Simulation summary

crystal  space group  system  method  result
SbAs3Te6  P21/m  (10-3) surface, ending in Te over AsTe, Sb, half a plane of Te and 2 Te, from the bulk band edges  DFT-HSE06  surface electron affinity χ 4.22 eV
tetragonal ScRhAu2  P4/mmm, no. 123  zirconium-for-scandium substitution, on 1 of 8 sublattice sites  DFT-r2SCAN  DOS within ~0.4 eV of EF 0.229 states/eV per atom